Calculated properties

[r2SCAN meta-GGA] trigonal magnesium lanthanum silver phosphide (MgLaAgP2) in #156: volume = 22 Å³ per atom
[r2SCAN meta-GGA] monoclinic hafnium arsenide (Hf7As4) in #12: states at the Fermi level = 0.44 per eV per atom
[r2SCAN+rVV10] rhombohedral barium zirconium telluride (BaZr4Te8) in #166: bulk modulus = 28 GPa
[r2SCAN meta-GGA] hexagonal YNi2Al3 intermetallic in #191: volume = 16 Å³ per atom
[r2SCAN+rVV10] trigonal cesium sodium hafnium bromide (CsNaHfBr6) in #163: quadrupole coupling size (Na) = 0.437 MHz, highest NQR line (Na) = 0.219 MHz, field gradient Vzz (Hf) = -1.57 ×10²¹ V/m², field gradient's asymmetry (Hf) = 0.00, quadrupole coupling size (Hf) = 128 MHz, highest NQR line (Hf) = 27.3 MHz
[r2SCAN+rVV10] Pa3Sb4 in I-43d, (100) surface, ending in half a plane of Pa over 2 Sb: tensile surface stress averaged over directions = 0.7 N/m
[r2SCAN meta-GGA] K3ScCr2S6 in C2/m: mean spins with what they induce (Cr) = 3 μB
[r2SCAN meta-GGA] NiCu5Zn4 in P4/mmm: interband ε2 (0.5 eV) = 65, interband ε2 (0.75 eV) = 39, interband ε2 (1 eV) = 25, interband ε2 (1.25 eV) = 20, interband ε2 (1.5 eV) = 16, interband ε2 (2 eV) = 8.0
[r2SCAN meta-GGA] rhombohedral lithium iron hydride (Li4FeH6) in #167: electron effective mass = 1.20 electron masses
[MACE-MPA-0 (machine-learned potential)] trigonal titanium vanadium molybdenum carbide (TiV3Mo2C3) in #156: lowest optical phonon at the zone centre (negative if imaginary) = 50.48 cm⁻¹
[r2SCAN+rVV10] tetragonal lanthanum tin arsenide (La8SnAs5) in #82: plasma frequency = 1.75 eV, rms Fermi velocity = 2.04 ×10⁵ m/s, resistivity times mean free path = 34.7 ×10⁻¹⁶ Ω m², lowest plasma frequency = 1.59 eV, highest plasma frequency = 1.83 eV, resistivity times mean free path along best axis = 31.6 ×10⁻¹⁶ Ω m²
[r2SCAN+rVV10 with HSE06 band edges] CdMoTeO6 in P-421m, Mo on Te's site (remark: further charges may be stable): transition level above valence band (+2/+1) = 2.38 eV, transition level below conduction band (+2/+1) = 1.94 eV, transition level above valence band (+1/0) = 2.94 eV, transition level below conduction band (+1/0) = 1.38 eV, transition level above valence band (0/-1) = 3.37 eV, transition level below conduction band (0/-1) = 0.96 eV